- Rb2Co2NiS4 (Fmmm): PBEsol formation energy -0.7 eV/atom
- GaTiF5 (C2/c): r2SCAN+U formation energy -3.0 eV/atom
- Mn2FeRe2F15 (Cc): r2SCAN+U formation energy -2.6 eV/atom
- C17H15CdNO6 (C2/c): r2SCAN+rVV10 formation energy -0.3 eV/atom
- K2CaCdBiSb (I212121): optB88-vdW formation energy -0.7 eV/atom
- Na2YSbSe4 (P2/m): r2SCAN+rVV10 formation energy -1.4 eV/atom
- Ga1.25Al0.75Se3 (Cc), chemically disordered alloy: r²SCAN formation energy -0.8 eV/atom
- LaScCu2O4 (P-3m1): PBEsol formation energy -2.2 eV/atom